Calculations on Al4Ga2IrLa (space group P4/mmm, No. 123) with r2SCAN yield a width of the energy range where the principal components of Re ε differ in sign of 0.00 eV and an interband ε2 averaged over 800–2500 nm of 37.
Calculations on YCI (space group C2/m, No. 12) with r2SCAN+rVV10 yield a ħω_p (intraband, unscreened) of 2.86 eV, a smallest principal value of unscreened ħω_p of 0.58 eV, a lowest plasmon frequency of 2.29 eV, an optical transparency window width ΔE above the plasmon of 0.35 eV, a solar absorptance αs (opaque) of 61 % and a visible light transmission (VLT) through a 10 nm film of 87 %.
With r2SCAN, we obtain for Hg3CdTe4 (space group P-43m) a V/N of 35.4 A^3/atom.
With r2SCAN, we obtain for WNa2Te4O12 (space group C2/c, No. 15) (for T = 300 K) a median mean free path of heat-carrying phonons of 8.9 nm, a thermal-conductivity-weighted median phonon group velocity of 1.7 km/s and a median lifetime of heat-carrying phonons of 4.5 ps.
With r2SCAN, we obtain for K4IrO5 (space group I4) a NN Ir–O separation of 1.85 Å and a NN K–O separation of 2.60 Å.
With r2SCAN, we obtain for IrPS (space group Pca21, No. 29) a heat of formation of -0.89 eV atom⁻¹.
With r2SCAN+rVV10, we obtain for C10H12N2O10Zn2 (space group P21/c) an E_hull of 145 meV/atom, a cohesive energy of the solid of 4.80 eV atom⁻¹ and a ρ_calc of 2.17 g cm⁻³.
Calculations on AuPd3 (space group I4/mmm, No. 139) ((100) in-plane biaxial strain of -0.75%) with r2SCAN yield an electronic density of states near the Fermi level (within about 0.2 eV) of 1.490 states/eV per atom, a mean carrier speed at the Fermi energy of 2.453 10⁵ m/s, an energy difference ΔE with respect to the unstrained lattice of 0.435 meV/atom and an avg. in-plane stress (+ = tension) of -0.706 GPa.
With r2SCAN, we obtain for TiMnMgS4 (space group Imma, No. 74) a NN Mg–S separation of 2.42 Å, a NN Ti–S separation of 2.45 Å and a NN Mn–S separation of 2.48 Å.
Calculations on YbRh3B2 (space group P6/mmm) with MS2 yield an electronic density of states near the Fermi level (within about 0.2 eV) of 0.168 states/eV per atom.
With r2SCAN with HSE06 band edges, we obtain for N vacancy in SrMg3SiN4 (space group I41/a) (site 16f at 0.05 0.08 0.2) (remark: further charges may be stable) a zero-phonon line for electron capture in charge state +2 of 2.70 eV, a structural relaxation energy after a defect of charge +2 captures an electron of 0.91 eV, an avg. phonon energy (e⁻ capture at q = +2) of 57 meV, a lower bound on the HR factor for electron capture at charge +2 of 16.0, a classical barrier height Eb for radiationless electron capture at defect charge +2 of 0.87 eV and a peak photon energy emitted if electron capture by the +2 charge state is radiative of 1.78 eV.
Calculations on InPd5Se2 (space group I4/mmm, No. 139) with r2SCAN+rVV10 yield a real dielectric function ε1(633 nm) of -6.0 and an Im(ε) at 633 nm of 25.